Simulation summary

Within r²SCAN+U shifted to the HSE06 gap, BaMnF5 (P212121) is found to have a photon energy hν at the 1 per micron onset of direct absorption of 3.82 eV, a computed absorption onset relative to the band gap of 0.08 eV, a photon energy hν at the 10 per micron onset of direct absorption of 3.95 eV, a coefficient of direct absorption for 589 nm light of 0.00 per μm and a photovoltaic efficiency limit of a 0.5 μm film from direct optical transitions of 0.3 %.
Ba4PbO5 (barium lead oxide) (I4, No. 79) was studied in r²SCAN shifted to the HSE06 gap, where its photon energy hν at the 1 per micron onset of direct absorption equals 3.85 eV, its computed absorption onset relative to the band gap equals 0.47 eV, its photon energy hν at the 10 per micron onset of direct absorption equals 4.33 eV, its coefficient of direct absorption for 589 nm light equals 0.00 per μm and its photovoltaic efficiency limit of a 0.5 μm film from direct optical transitions equals 0.2 %.
NaLiB2N2H10 (P-1) was studied in r²SCAN+rVV10 shifted to the HSE06 gap, where its photon energy hν at the 1 per micron onset of direct absorption equals 6.06 eV, its computed absorption onset relative to the band gap equals 0.53 eV, its photon energy hν at the 10 per micron onset of direct absorption equals 7.25 eV, its coefficient of direct absorption for 589 nm light equals 0.00 per μm and its photovoltaic efficiency limit of a 0.5 μm film from direct optical transitions equals 0.0 %.
K3Ac2ScS6 (potassium actinium scandium sulfide) (C2/m, No. 12) was studied in r²SCAN+rVV10 shifted to the HSE06 gap, where its photon energy hν at the 1 per micron onset of direct absorption equals 3.66 eV, its computed absorption onset relative to the band gap equals 0.23 eV, its photon energy hν at the 10 per micron onset of direct absorption equals 3.84 eV, its coefficient of direct absorption for 589 nm light equals 0.00 per μm and its photovoltaic efficiency limit of a 0.5 μm film from direct optical transitions equals 0.7 %.
Within r²SCAN+rVV10 shifted to the HSE06 gap, C20H14ClNO4 (P-1, No. 2) is found to have a photon energy hν at the 1 per micron onset of direct absorption of 3.41 eV, a computed absorption onset relative to the band gap of 0.04 eV, a photon energy hν at the 10 per micron onset of direct absorption of 3.41 eV, a coefficient of direct absorption for 589 nm light of 0.00 per μm and a photovoltaic efficiency limit of a 0.5 μm film from direct optical transitions of 1.6 %.
Within r²SCAN shifted to the HSE06 gap, KPuF4 (potassium plutonium fluoride) (P4/mmm, No. 123) is found to have a photon energy hν at the 1 per micron onset of direct absorption of 5.93 eV, a computed absorption onset relative to the band gap of 2.30 eV, a photon energy hν at the 10 per micron onset of direct absorption of 6.64 eV, a coefficient of direct absorption for 589 nm light of 0.00 per μm and a photovoltaic efficiency limit of a 0.5 μm film from direct optical transitions of 0.1 %.
C7H6N4 (P21/c) was studied in r²SCAN+rVV10 shifted to the HSE06 gap, where its photon energy hν at the 1 per micron onset of direct absorption equals 4.19 eV, its computed absorption onset relative to the band gap equals 0.01 eV, its photon energy hν at the 10 per micron onset of direct absorption equals 4.27 eV, its coefficient of direct absorption for 589 nm light equals 0.00 per μm and its photovoltaic efficiency limit of a 0.5 μm film from direct optical transitions equals 0.0 %.
Na6MgS4 (sodium magnesium sulfide) (P6_3mc, No. 186) was studied in r²SCAN shifted to the HSE06 gap, where its photon energy hν at the 1 per micron onset of direct absorption equals 3.66 eV, its computed absorption onset relative to the band gap equals 0.10 eV, its photon energy hν at the 10 per micron onset of direct absorption equals 4.50 eV, its coefficient of direct absorption for 589 nm light equals 0.00 per μm and its photovoltaic efficiency limit of a 0.5 μm film from direct optical transitions equals 0.7 %.
Within r²SCAN shifted to the HSE06 gap, yttrium orthotantalate (P2_1/c, No. 14) is found to have a photon energy hν at the 1 per micron onset of direct absorption of 4.96 eV, a computed absorption onset relative to the band gap of 0.66 eV, a photon energy hν at the 10 per micron onset of direct absorption of 5.27 eV, a coefficient of direct absorption for 589 nm light of 0.00 per μm and a photovoltaic efficiency limit of a 0.5 μm film from direct optical transitions of 0.0 %.
Within r²SCAN+rVV10 shifted to the HSE06 gap, C21H16ClNO (P-1, No. 2) is found to have a photon energy hν at the 1 per micron onset of direct absorption of 3.27 eV, a computed absorption onset relative to the band gap of 0.05 eV, a photon energy hν at the 10 per micron onset of direct absorption of 3.30 eV, a coefficient of direct absorption for 589 nm light of 0.00 per μm and a photovoltaic efficiency limit of a 0.5 μm film from direct optical transitions of 2.0 %.
LaAgZnF6 (lanthanum silver zinc fluoride) (P4_2nm, No. 102) was studied in r²SCAN shifted to the HSE06 gap, where its photon energy hν at the 1 per micron onset of direct absorption equals 5.71 eV, its computed absorption onset relative to the band gap equals 1.06 eV, its photon energy hν at the 10 per micron onset of direct absorption equals 7.56 eV, its coefficient of direct absorption for 589 nm light equals 0.00 per μm and its photovoltaic efficiency limit of a 0.5 μm film from direct optical transitions equals 0.0 %.
Within r²SCAN+rVV10 shifted to the HSE06 gap, C8H2Cl2O4Zn (P2_1/c, No. 14) is found to have a photon energy hν at the 1 per micron onset of direct absorption of 4.11 eV, a computed absorption onset relative to the band gap of 0.12 eV, a photon energy hν at the 10 per micron onset of direct absorption of 4.32 eV, a coefficient of direct absorption for 589 nm light of 0.00 per μm and a photovoltaic efficiency limit of a 0.5 μm film from direct optical transitions of 0.0 %.
Li2HgSnF8 (lithium mercury tin fluoride) (Cmmm, No. 65) was studied in r²SCAN shifted to the HSE06 gap, where its photon energy hν at the 1 per micron onset of direct absorption equals 5.53 eV, its computed absorption onset relative to the band gap equals 0.72 eV, its photon energy hν at the 10 per micron onset of direct absorption equals 6.91 eV, its coefficient of direct absorption for 589 nm light equals 0.00 per μm and its photovoltaic efficiency limit of a 0.5 μm film from direct optical transitions equals 0.0 %.
RaTi(PO4)2 (C2/m, No. 12) was studied in r²SCAN shifted to the HSE06 gap, where its photon energy hν at the 1 per micron onset of direct absorption equals 4.62 eV, its computed absorption onset relative to the band gap equals 0.18 eV, its photon energy hν at the 10 per micron onset of direct absorption equals 4.88 eV, its coefficient of direct absorption for 589 nm light equals 0.00 per μm and its photovoltaic efficiency limit of a 0.5 μm film from direct optical transitions equals 0.0 %.
Li3MnSiO4(CO3) (P21/m) was studied in r²SCAN+U shifted to the HSE06 gap, where its photon energy hν at the 1 per micron onset of direct absorption equals 3.57 eV, its computed absorption onset relative to the band gap equals 0.04 eV, its photon energy hν at the 10 per micron onset of direct absorption equals 4.69 eV, its coefficient of direct absorption for 589 nm light equals 0.00 per μm and its photovoltaic efficiency limit of a 0.5 μm film from direct optical transitions equals 0.6 %.
Within r²SCAN+rVV10 shifted to the HSE06 gap, CsDyGeBr6 (P312, No. 149) (remark: 4f levels left out) is found to have a photon energy hν at the 1 per micron onset of direct absorption of 4.47 eV, a computed absorption onset relative to the band gap of 0.02 eV, a photon energy hν at the 10 per micron onset of direct absorption of 4.51 eV, a coefficient of direct absorption for 589 nm light of 0.00 per μm and a photovoltaic efficiency limit of a 0.5 μm film from direct optical transitions of 0.0 %.